Task: estimate the HSE06 with spin–orbit coupling result for electrons in MgSO4 (Cmcm).
Answer: thermopower S with 1e+18 carriers/cm³ at 600 K -491 μV K⁻¹, thermopower S with 1e+19 carriers/cm³ at 600 K -296 μV K⁻¹ and thermopower S with 1e+20 carriers/cm³ at 600 K -122 μV K⁻¹

Q: What does r2SCAN with spin–orbit coupling give for electrons in In2S3 (I41/amd)?
A: The thermopower S with 1e+18 carriers/cm³ at 600 K is -374 μV K⁻¹, the thermopower S with 1e+19 carriers/cm³ at 600 K is -188 μV K⁻¹ and the thermopower S with 1e+20 carriers/cm³ at 600 K is -59 μV K⁻¹.

Task: estimate the r2SCAN with spin–orbit coupling result for electrons in Ca5Te4Se (Immm).
Answer: thermopower S with 1e+18 carriers/cm³ at 600 K -578 μV K⁻¹, thermopower S with 1e+19 carriers/cm³ at 600 K -380 μV K⁻¹, thermopower S with 1e+20 carriers/cm³ at 600 K -192 μV K⁻¹ and thermopower S with 1e+21 carriers/cm³ at 600 K -62 μV K⁻¹

Q: What does HSE06 with spin–orbit coupling give for holes in Pb3ZrTi2O9 (Cm)?
A: The thermopower S with 1e+18 carriers/cm³ at 600 K is 580 μV K⁻¹, the thermopower S with 1e+19 carriers/cm³ at 600 K is 383 μV K⁻¹, the thermopower S with 1e+20 carriers/cm³ at 600 K is 193 μV K⁻¹ and the thermopower S with 1e+21 carriers/cm³ at 600 K is 52 μV K⁻¹.

Q: What does HSE06 with spin–orbit coupling give for electrons in BaLaAuTe2Se (Cmcm)?
A: The thermopower S with 1e+18 carriers/cm³ at 600 K is -542 μV K⁻¹, the thermopower S with 1e+19 carriers/cm³ at 600 K is -347 μV K⁻¹, the thermopower S with 1e+20 carriers/cm³ at 600 K is -173 μV K⁻¹ and the thermopower S with 1e+21 carriers/cm³ at 600 K is -59 μV K⁻¹.

Task: estimate the r2SCAN with spin–orbit coupling result for electrons in Ca3GeO (Pnma, orthorhombic) (remark: The undoped crystal's own electrons and holes change the coefficient by 10 μV/K or more up to 10¹⁸ per cm³ at 600 K and up to 10¹⁹ at 900 K, and the second set's often at heavier doping and lower temperature too. Those values hang on the gap, and on giving electrons and holes the same relaxation time. r2SCAN usually makes a gap too narrow. HSE06 gives these bands a gap of 0.65 eV).
Answer: thermopower S with 1e+18 carriers/cm³ at 600 K -335 μV K⁻¹, thermopower S with 1e+19 carriers/cm³ at 600 K -274 μV K⁻¹, thermopower S with 1e+20 carriers/cm³ at 600 K -119 μV K⁻¹ and thermopower S with 1e+21 carriers/cm³ at 600 K -42 μV K⁻¹

Task: estimate the HSE06 with spin–orbit coupling result for electrons in BaPtF (R-3m).
Answer: thermopower S with 1e+18 carriers/cm³ at 600 K -452 μV K⁻¹, thermopower S with 1e+19 carriers/cm³ at 600 K -263 μV K⁻¹ and thermopower S with 1e+20 carriers/cm³ at 600 K -101 μV K⁻¹

Q: What does r2SCAN with spin–orbit coupling give for electrons in SmMgTl (P-62m) (remark: The undoped crystal's own electrons and holes change the coefficient by 10 μV/K or more up to 10²⁰ per cm³ at 300 K, up to 10²¹ at 600 K and up to 10²¹ at 900 K, and the second set's often at heavier doping and lower temperature too. Those values hang on the overlap, and on giving electrons and holes the same relaxation time. r2SCAN can close a real gap. In the DFT code and without spin-orbit coupling, HSE06 gives these bands no gap)?
A: The thermopower S with 1e+18 carriers/cm³ at 600 K is -36 μV K⁻¹, the thermopower S with 1e+19 carriers/cm³ at 600 K is -37 μV K⁻¹, the thermopower S with 1e+20 carriers/cm³ at 600 K is -49 μV K⁻¹ and the thermopower S with 1e+21 carriers/cm³ at 600 K is -67 μV K⁻¹.

Task: estimate the r2SCAN with spin–orbit coupling result for holes in PdSe (P42/m) (remark: The undoped crystal's own electrons and holes change the coefficient by 10 μV/K or more up to 10²⁰ per cm³ at 300 K, up to 10²¹ at 600 K and up to 10²¹ at 900 K, and the second set's often at heavier doping and lower temperature too. Those values, of which some even have their sign reversed, hang on the overlap, and on giving electrons and holes the same relaxation time. r2SCAN can close a real gap. HSE06 gives these bands a gap of 0.29 eV).
Answer: thermopower S with 1e+18 carriers/cm³ at 600 K -8 μV K⁻¹, thermopower S with 1e+19 carriers/cm³ at 600 K -4 μV K⁻¹, thermopower S with 1e+20 carriers/cm³ at 600 K 30 μV K⁻¹ and thermopower S with 1e+21 carriers/cm³ at 600 K 102 μV K⁻¹

Q: What does HSE06 with spin–orbit coupling give for holes in MgPTe3 (C2/m)?
A: The thermopower S with 1e+18 carriers/cm³ at 600 K is 650 μV K⁻¹, the thermopower S with 1e+19 carriers/cm³ at 600 K is 452 μV K⁻¹, the thermopower S with 1e+20 carriers/cm³ at 600 K is 258 μV K⁻¹ and the thermopower S with 1e+21 carriers/cm³ at 600 K is 88 μV K⁻¹.

Q: What does r2SCAN with spin–orbit coupling give for electrons in Sn3GeO5 (P2_1, monoclinic)?
A: The thermopower S with 1e+18 carriers/cm³ at 600 K is -635 μV K⁻¹, the thermopower S with 1e+19 carriers/cm³ at 600 K is -438 μV K⁻¹, the thermopower S with 1e+20 carriers/cm³ at 600 K is -247 μV K⁻¹ and the thermopower S with 1e+21 carriers/cm³ at 600 K is -100 μV K⁻¹.

Task: estimate the r2SCAN with spin–orbit coupling result for electrons in CaC2 (I4/mmm, tetragonal).
Answer: thermopower S with 1e+18 carriers/cm³ at 600 K -564 μV K⁻¹, thermopower S with 1e+19 carriers/cm³ at 600 K -366 μV K⁻¹, thermopower S with 1e+20 carriers/cm³ at 600 K -180 μV K⁻¹ and thermopower S with 1e+21 carriers/cm³ at 600 K -52 μV K⁻¹